Computed values

At the DFT-r2SCAN level, Sr2Au4Ga3Sb (space group P-4m2) shows a resistivity times mean free path along worst axis of 41.1 ×10⁻¹⁶ Ω m².

According to DFT-r2SCAN, tetragonal AgLa2Pd2 (space group P4/mbm) has a highest phonon energy of 18 meV.

At the DFT-r2SCAN level, BaAu4Al4 (space group I4/m) shows a highest vibration at Γ, without the longitudinal shift of 370 cm⁻¹, a lowest optical vibration of 21 cm⁻¹ and a frequency of Ba in step with its own copies of 71 cm⁻¹.

At the r2SCAN+rVV10 level, orthorhombic Fr6SeTe2 (space group Immm) shows a field gradient Vzz (Te) of -0.51 ×10²¹ V/m², a field gradient's asymmetry (Te) of 0.01, a field gradient Vzz (Se) of 0.79 ×10²¹ V/m² and a field gradient's asymmetry (Se) of 0.48.